Simulation summary

With r2SCAN, we obtain for Ru₂SiB₂ (I4/mmm) a plasma frequency of 2.42 eV, a root mean square (RMS) electron velocity on the Fermi surface of 3.47 ×10⁵ m/s, a resistivity–mean free path product (ρλ) of 36.0 ×10⁻¹⁶ Ω m², a lowest Drude plasma frequency of 2.21 eV, a Drude plasma energy (maximum over directions) of 2.51 eV and a ρλ along the most favorable axis of 28.2 ×10⁻¹⁶ Ω m².

Calculations on Y4Ru3Pt (Pmmm) with r2SCAN yield a plasma frequency of 5.54 eV, a root mean square (RMS) electron velocity on the Fermi surface of 7.02 ×10⁵ m/s, a resistivity–mean free path product (ρλ) of 11.6 ×10⁻¹⁶ Ω m², a lowest Drude plasma frequency of 5.04 eV, a Drude plasma energy (maximum over directions) of 6.00 eV and a ρλ along the most favorable axis of 9.94 ×10⁻¹⁶ Ω m².

With r2SCAN+rVV10, we obtain for BaAg2BiP (P4/nmm) a plasma frequency of 4.54 eV, a root mean square (RMS) electron velocity on the Fermi surface of 9.45 ×10⁵ m/s, a resistivity–mean free path product (ρλ) of 25.0 ×10⁻¹⁶ Ω m², a lowest Drude plasma frequency of 1.10 eV, a Drude plasma energy (maximum over directions) of 5.50 eV and a ρλ along the most favorable axis of 17.2 ×10⁻¹⁶ Ω m².

Calculations on MgPd₃ (Pmmn) with r2SCAN yield a plasma frequency of 3.33 eV, a root mean square (RMS) electron velocity on the Fermi surface of 3.20 ×10⁵ m/s, a resistivity–mean free path product (ρλ) of 17.8 ×10⁻¹⁶ Ω m², a lowest Drude plasma frequency of 2.49 eV, a Drude plasma energy (maximum over directions) of 3.76 eV and a ρλ along the most favorable axis of 13.9 ×10⁻¹⁶ Ω m².

With r2SCAN, we obtain for La₂Au₆Si₃ (P6̄2m) a plasma frequency of 3.53 eV, a root mean square (RMS) electron velocity on the Fermi surface of 4.97 ×10⁵ m/s, a resistivity–mean free path product (ρλ) of 20.5 ×10⁻¹⁶ Ω m², a lowest Drude plasma frequency of 2.93 eV, a Drude plasma energy (maximum over directions) of 4.50 eV and a ρλ along the most favorable axis of 13.6 ×10⁻¹⁶ Ω m².

Calculations on Sr2Au2In3 (C2/m) with r2SCAN yield a plasma frequency of 4.33 eV, a root mean square (RMS) electron velocity on the Fermi surface of 5.99 ×10⁵ m/s, a resistivity–mean free path product (ρλ) of 18.0 ×10⁻¹⁶ Ω m², a lowest Drude plasma frequency of 3.27 eV, a Drude plasma energy (maximum over directions) of 5.02 eV and a ρλ along the most favorable axis of 14.7 ×10⁻¹⁶ Ω m².

Calculations on NiPd4 (R-3m) with r2SCAN yield a plasma frequency of 6.20 eV, a root mean square (RMS) electron velocity on the Fermi surface of 5.18 ×10⁵ m/s, a resistivity–mean free path product (ρλ) of 8.11 ×10⁻¹⁶ Ω m², a lowest Drude plasma frequency of 4.80 eV, a Drude plasma energy (maximum over directions) of 6.79 eV and a ρλ along the most favorable axis of 6.51 ×10⁻¹⁶ Ω m².

Calculations on CuNb₄Se₈ (C2/m) with r2SCAN+rVV10 yield a plasma frequency of 2.10 eV, a root mean square (RMS) electron velocity on the Fermi surface of 2.77 ×10⁵ m/s, a resistivity–mean free path product (ρλ) of 32.2 ×10⁻¹⁶ Ω m², a lowest Drude plasma frequency of 0.89 eV, a Drude plasma energy (maximum over directions) of 3.03 eV and a ρλ along the most favorable axis of 15.6 ×10⁻¹⁶ Ω m².